Computed values

tetragonal lithium gallium sulfide (I-42d) | B3LYP | elastic stiffness c44: 37.88 GPa | highest zone-center phonon frequency of the computed cell: 361.1 cm^-1 | Poisson's ratio νH in the Hill approximation: 0.260 | polycrystalline longitudinal elastic wave velocity vl: 5.292 km s⁻¹ | speed of sound (shear waves, polycrystal): 3.013 km s⁻¹ | Debye temperature derived from elastic moduli: 363.1 K
monoclinic Pb3MnBr6Cl2 (C2/m) | r2SCAN+U+rVV10 shifted to the HSE06 gap | refractive index at 589 nm at 24° to the c axis: 2.15 | refractive index nb at 589 nm: 2.22 | refractive index at 589 nm for light polarized at 21° to a: 2.26